Computed values

r²SCAN+rVV10 shifted to the HSE06 gap predicts that FrK₂H₃ in #164 has an onset of direct absorption at 1 per μm of 3.34 eV, a computed onset above band gap of 0.08 eV, an onset of direct absorption at 10 per μm of 4.09 eV, a direct absorption at 589 nm of 0.00 per μm and an efficiency of an ideal solar cell 0.5 μm thick by direct absorption of 2.1 %.
r²SCAN shifted to the HSE06 gap gives Ce₅Y₂O₁₃ in #160 an onset of direct absorption at 1 per μm of 3.02 eV, a computed onset above band gap of 0.31 eV, an onset of direct absorption at 10 per μm of 3.69 eV, a direct absorption at 589 nm of 0.00 per μm and an efficiency of an ideal solar cell 0.5 μm thick by direct absorption of 3.9 %.
r²SCAN+rVV10 shifted to the HSE06 gap gives C₂₈H₂₈CuN₁₄ in #2 an onset of direct absorption at 1 per μm of 4.89 eV, a computed onset above band gap of 1.49 eV, an onset of direct absorption at 10 per μm of 6.01 eV, a direct absorption at 589 nm of 0.00 per μm and an efficiency of an ideal solar cell 0.5 μm thick by direct absorption of 0.1 %.
r²SCAN+rVV10 shifted to the HSE06 gap predicts that LiBrO₄·3H₂O in #186 has an onset of direct absorption at 1 per μm of 6.13 eV, a computed onset above band gap of 0.54 eV, an onset of direct absorption at 10 per μm of 7.10 eV, a direct absorption at 589 nm of 0.00 per μm and an efficiency of an ideal solar cell 0.5 μm thick by direct absorption of 0.0 %.
r²SCAN shifted to the HSE06 gap gives La2GeS5 in P21/c an onset of direct absorption at 1 per μm of 3.24 eV, a computed onset above band gap of 0.23 eV, an onset of direct absorption at 10 per μm of 3.70 eV, a direct absorption at 589 nm of 0.00 per μm and an efficiency of an ideal solar cell 0.5 μm thick by direct absorption of 2.4 %.
r²SCAN shifted to the HSE06 gap predicts that AgGa2O2(PO4) in C2/c has an onset of direct absorption at 1 per μm of 4.82 eV, a computed onset above band gap of 0.88 eV, an onset of direct absorption at 10 per μm of 6.31 eV, a direct absorption at 589 nm of 0.00 per μm and an efficiency of an ideal solar cell 0.5 μm thick by direct absorption of 0.0 %.
r²SCAN+U shifted to the HSE06 gap predicts that ZnInTiF6 in C2/c has an onset of direct absorption at 1 per μm of 4.79 eV, a computed onset above band gap of 1.45 eV, an onset of direct absorption at 10 per μm of 5.00 eV, a direct absorption at 589 nm of 0.00 per μm and an efficiency of an ideal solar cell 0.5 μm thick by direct absorption of 0.4 %.
r²SCAN shifted to the HSE06 gap + spin-orbit coupling predicts that ordered KI₀.₅Cl₀.₅ in #166 has an onset of direct absorption at 1 per μm of 4.88 eV, a computed onset above band gap of 0.30 eV, an onset of direct absorption at 10 per μm of 6.08 eV, a direct absorption at 589 nm of 0.00 per μm and an efficiency of an ideal solar cell 0.5 μm thick by direct absorption of 0.0 %.
r²SCAN+rVV10 shifted to the HSE06 gap predicts that U(PO₄)F₂ in #59 has an onset of direct absorption at 1 per μm of 5.79 eV, a computed onset above band gap of 1.66 eV, an onset of direct absorption at 10 per μm of 5.85 eV, a direct absorption at 589 nm of 0.00 per μm and an efficiency of an ideal solar cell 0.5 μm thick by direct absorption of 0.0 %.
r²SCAN+rVV10 shifted to the HSE06 gap predicts that C₄HN₇O₃ in #14 has an onset of direct absorption at 1 per μm of 3.41 eV, a computed onset above band gap of 0.15 eV, an onset of direct absorption at 10 per μm of 3.47 eV, a direct absorption at 589 nm of 0.00 per μm and an efficiency of an ideal solar cell 0.5 μm thick by direct absorption of 1.6 %.
r²SCAN+rVV10 shifted to the HSE06 gap predicts that CdAlCl₄ in #2 has an onset of direct absorption at 1 per μm of 4.14 eV, a computed onset above band gap of 0.29 eV, an onset of direct absorption at 10 per μm of 4.18 eV, a direct absorption at 589 nm of 0.00 per μm and an efficiency of an ideal solar cell 0.5 μm thick by direct absorption of 0.0 %.
r²SCAN+U shifted to the HSE06 gap gives FePO4·2H2O in P21/c an onset of direct absorption at 1 per μm of 4.10 eV, a computed onset above band gap of 0.03 eV, an onset of direct absorption at 10 per μm of 4.24 eV, a direct absorption at 589 nm of 0.00 per μm and an efficiency of an ideal solar cell 0.5 μm thick by direct absorption of 0.0 %.
r²SCAN+U shifted to the HSE06 gap gives Cs3FeO3 in P21/c an onset of direct absorption at 1 per μm of 3.73 eV, a computed onset above band gap of 0.19 eV, an onset of direct absorption at 10 per μm of 4.13 eV, a direct absorption at 589 nm of 0.00 per μm and an efficiency of an ideal solar cell 0.5 μm thick by direct absorption of 0.6 %.
r²SCAN+rVV10 shifted to the HSE06 gap predicts that Ca2IClF2 in P4mm has an onset of direct absorption at 1 per μm of 5.42 eV, a computed onset above band gap of 0.31 eV, an onset of direct absorption at 10 per μm of 6.11 eV, a direct absorption at 589 nm of 0.00 per μm and an efficiency of an ideal solar cell 0.5 μm thick by direct absorption of 0.0 %.
r²SCAN+rVV10 shifted to the HSE06 gap predicts that Mg₂MnSe₃ in #44 has an onset of direct absorption at 1 per μm of 3.46 eV, a computed onset above band gap of 0.07 eV, an onset of direct absorption at 10 per μm of 3.87 eV, a direct absorption at 589 nm of 0.00 per μm and an efficiency of an ideal solar cell 0.5 μm thick by direct absorption of 1.5 %.
r²SCAN shifted to the HSE06 gap predicts that NaCu₂AcF₈ in #97 has an onset of direct absorption at 1 per μm of 5.66 eV, a computed onset above band gap of 0.15 eV, an onset of direct absorption at 10 per μm of 5.70 eV, a direct absorption at 589 nm of 0.00 per μm and an efficiency of an ideal solar cell 0.5 μm thick by direct absorption of 0.0 %.
r²SCAN+rVV10 shifted to the HSE06 gap gives C7H6N6O6 in P-1 an onset of direct absorption at 1 per μm of 2.77 eV, a computed onset above band gap of 0.06 eV, an onset of direct absorption at 10 per μm of 2.90 eV, a direct absorption at 589 nm of 0.00 per μm and an efficiency of an ideal solar cell 0.5 μm thick by direct absorption of 7.3 %.
r²SCAN shifted to the HSE06 gap gives Cs₃Pb₂CuF₉ in #12 an onset of direct absorption at 1 per μm of 4.21 eV, a computed onset above band gap of 0.56 eV, an onset of direct absorption at 10 per μm of 4.96 eV, a direct absorption at 589 nm of 0.00 per μm and an efficiency of an ideal solar cell 0.5 μm thick by direct absorption of 0.2 %.
r²SCAN+rVV10 shifted to the HSE06 gap gives C₁₃H₁₄N₂O₂S in #4 an onset of direct absorption at 1 per μm of 4.23 eV, a computed onset above band gap of 0.05 eV, an onset of direct absorption at 10 per μm of 4.32 eV, a direct absorption at 589 nm of 0.00 per μm and an efficiency of an ideal solar cell 0.5 μm thick by direct absorption of 0.0 %.
r²SCAN+rVV10 shifted to the HSE06 gap gives AgMn(IO₃)₄ in #2 an onset of direct absorption at 1 per μm of 3.26 eV, a computed onset above band gap of 0.02 eV, an onset of direct absorption at 10 per μm of 5.06 eV, a direct absorption at 589 nm of 0.00 per μm and an efficiency of an ideal solar cell 0.5 μm thick by direct absorption of 0.7 %.
r²SCAN shifted to the HSE06 gap predicts that FeGa₂SeS₃ in #1 has an onset of direct absorption at 1 per μm of 3.02 eV, a computed onset above band gap of 0.23 eV, an onset of direct absorption at 10 per μm of 4.33 eV, a direct absorption at 589 nm of 0.00 per μm and an efficiency of an ideal solar cell 0.5 μm thick by direct absorption of 3.6 %.
r²SCAN shifted to the HSE06 gap predicts that K4W2O6S2·3H2O in C2/c has an onset of direct absorption at 1 per μm of 5.10 eV, a computed onset above band gap of 0.03 eV, an onset of direct absorption at 10 per μm of 5.20 eV, a direct absorption at 589 nm of 0.00 per μm and an efficiency of an ideal solar cell 0.5 μm thick by direct absorption of 0.0 %.
r²SCAN shifted to the HSE06 gap gives SrTiO₃ in #194 an onset of direct absorption at 1 per μm of 3.84 eV, a computed onset above band gap of 0.50 eV, an onset of direct absorption at 10 per μm of 4.41 eV, a direct absorption at 589 nm of 0.00 per μm and an efficiency of an ideal solar cell 0.5 μm thick by direct absorption of 0.4 %.
r²SCAN+rVV10 shifted to the HSE06 gap predicts that C₁₈H₃₂CuN₂O₈P₂ in #2 has an onset of direct absorption at 1 per μm of 4.84 eV, a computed onset above band gap of 1.14 eV, an onset of direct absorption at 10 per μm of 5.22 eV, a direct absorption at 589 nm of 0.00 per μm and an efficiency of an ideal solar cell 0.5 μm thick by direct absorption of 0.0 %.
r²SCAN shifted to the HSE06 gap gives Fr₂NiH₄ in #136 an onset of direct absorption at 1 per μm of 3.61 eV, a computed onset above band gap of 0.15 eV, an onset of direct absorption at 10 per μm of 3.67 eV, a direct absorption at 589 nm of 0.00 per μm and an efficiency of an ideal solar cell 0.5 μm thick by direct absorption of 0.9 %.
r²SCAN+rVV10 shifted to the HSE06 gap gives AcSeI in P4/nmm an onset of direct absorption at 1 per μm of 3.69 eV, a computed onset above band gap of 0.30 eV, an onset of direct absorption at 10 per μm of 3.92 eV, a direct absorption at 589 nm of 0.00 per μm and an efficiency of an ideal solar cell 0.5 μm thick by direct absorption of 0.6 %.
r²SCAN+rVV10 shifted to the HSE06 gap predicts that RbGeBrF₂ in #11 has an onset of direct absorption at 1 per μm of 4.75 eV, a computed onset above band gap of 0.05 eV, an onset of direct absorption at 10 per μm of 4.78 eV, a direct absorption at 589 nm of 0.00 per μm and an efficiency of an ideal solar cell 0.5 μm thick by direct absorption of 0.0 %.
r²SCAN shifted to the HSE06 gap predicts that Ba6La2Ga4O15 in Cc has an onset of direct absorption at 1 per μm of 5.32 eV, a computed onset above band gap of 0.14 eV, an onset of direct absorption at 10 per μm of 6.05 eV, a direct absorption at 589 nm of 0.00 per μm and an efficiency of an ideal solar cell 0.5 μm thick by direct absorption of 0.0 %.
r²SCAN shifted to the HSE06 gap predicts that fergusonite LuNbO₄ in #15 has an onset of direct absorption at 1 per μm of 5.41 eV, a computed onset above band gap of 0.18 eV, an onset of direct absorption at 10 per μm of 5.64 eV, a direct absorption at 589 nm of 0.00 per μm and an efficiency of an ideal solar cell 0.5 μm thick by direct absorption of 0.0 %.
r²SCAN shifted to the HSE06 gap predicts that InRhF6 in R-3 has an onset of direct absorption at 1 per μm of 4.18 eV, a computed onset above band gap of 0.18 eV, an onset of direct absorption at 10 per μm of 4.38 eV, a direct absorption at 589 nm of 0.00 per μm and an efficiency of an ideal solar cell 0.5 μm thick by direct absorption of 0.0 %.
r²SCAN+rVV10 shifted to the HSE06 gap predicts that LiOH·H₂O in #12 has an onset of direct absorption at 1 per μm of 7.01 eV, a computed onset above band gap of 0.20 eV, an onset of direct absorption at 10 per μm of 7.91 eV, a direct absorption at 589 nm of 0.00 per μm and an efficiency of an ideal solar cell 0.5 μm thick by direct absorption of 0.0 %.
r²SCAN shifted to the HSE06 gap predicts that Li₄ZnTeO₆ in #5 has an onset of direct absorption at 1 per μm of 5.69 eV, a computed onset above band gap of 0.91 eV, an onset of direct absorption at 10 per μm of 6.01 eV, a direct absorption at 589 nm of 0.00 per μm and an efficiency of an ideal solar cell 0.5 μm thick by direct absorption of 0.0 %.